Computed values

Formula	Symmetry	Functional	Result
Pb4Ga4GeS12	P-421c	DFT (r2SCAN)	unit cell volume 1014 Å³; number of formula units Z 2
PtIn6Ga2O8	Fm-3m	DFT (r2SCAN)	unit cell volume 1009 Å³; number of atoms in the cell 68; volume per atom 14.84 Å³